Calculated properties

crystal & symmetry & theory & result \\
\hline
Bi$_5$Nb$_3$O$_{15}$ & Pnc2, No. 30 & r2SCAN+rVV10 & E$_{form}$ -2.1 eV/atom \\
Rb$_2$CdI$_2$Cl$_2$ & Ama2, No. 40 & r2SCAN+rVV10 & c-axis hole mass m$_h$,c 10 m_0; hole effective mass along the b axis 10 m_0; hole effective mass along the a axis 30 m_0 \\
Ti3Zn2Ga & Cmmm & r²SCAN & average Bader charge of Ti 1.02 e; average Bader charge of Zn -0.95 e; average Bader charge of Ga -1.14 e \\
CdZn3Te4 & I-42m & r²SCAN & ion-clamped dielectric constant (r²SCAN) 7.77 \\